{"formula": "AlPoBr", "sg": "P21/c", "xc": "r2SCAN+rVV10", "layer thickness between outermost nuclei [Å]": 4.53, "layer spacing in the crystal [Å]": 6.78, "shortest contact between layers [Å]": 3.97}
{"formula": "Ta2ScS6", "sg": "C2/m", "xc": "r2SCAN+rVV10", "layer thickness between outermost nuclei [Å]": 2.99, "layer strain when freed [%]": 0.0, "layer spacing in the crystal [Å]": 5.87, "shortest contact between layers [Å]": 3.48}
{"formula": "ZrTeS", "sg": "P63mc", "xc": "r2SCAN+rVV10", "layer thickness between outermost nuclei [Å]": 3.18, "layer strain when freed [%]": 0.0, "layer spacing in the crystal [Å]": 6.42, "shortest contact between layers [Å]": 3.92}
{"formula": "FeNiSe2", "sg": "P-4m2", "xc": "r2SCAN+rVV10", "layer thickness between outermost nuclei [Å]": 2.98, "layer spacing in the crystal [Å]": 5.53, "shortest contact between layers [Å]": 3.66}
{"formula": "MnCd2Br6", "sg": "P-31m", "xc": "r2SCAN+U+rVV10", "layer thickness between outermost nuclei [Å]": 3.11, "layer strain when freed [%]": 0.0, "layer spacing in the crystal [Å]": 6.27, "shortest contact between layers [Å]": 3.87}
{"formula": "Ba4IrAu", "sg": "C2/c", "xc": "r2SCAN+rVV10", "layer thickness between outermost nuclei [Å]": 6.73, "layer spacing in the crystal [Å]": 8.94, "shortest contact between layers [Å]": 4.42}